Computed values

| Compound | Symmetry | Functional | Result |
|---|---|---|---|
| AlCu<sub>2</sub>InSe<sub>4</sub> | No. 82 | r2SCAN | formation energy -0.7 eV per atom |
| lanthanum fluoride molybdate | No. 12 | r2SCAN | strongest infrared line 772 cm-1; strongest infrared line's intensity 1369 km/mol; total infrared intensity 5365 km/mol; highest polar longitudinal frequency 990 cm-1 |